InAlS3 (No. 12) by DFT (LDA) → atomic volume 21.9 A^3/atom
Y4Bi3Te (No. 139) by r2SCAN+rVV10 → atomic volume 30.6 A^3/atom
Sr3TiRuO7 (No. 107) by r2SCAN+U → atomic volume 13.0 A^3/atom
Ti5VC6 (No. 164) by DFT-r2SCAN → atomic volume 9.9 A^3/atom
Co3GaGe3 (No. 5) by DFT-r2SCAN → atomic volume 13.6 A^3/atom
TiRuS3 (No. 161) by r2SCAN+rVV10 → atomic volume 16.6 A^3/atom
Hf2Ta3NbN6 (No. 187) by PET-OMAD-S (machine-learned potential) → atomic volume 10.7 A^3/atom
YTa3Al8 (R3m) by SOGGA → atomic volume 16.4 A^3/atom